r2SCAN+DMFT at 600 K, paramagnetic gives NiTeO₄ (#14) a maximum instantaneous local moment along a single axis (DMFT) of 1.91 Bohr magnetons, a largest long-lived local moment along one axis in paramagnetic DMFT of 1.87 Bohr magnetons and a DMFT band gap in the paramagnetic phase of 2.2 eV.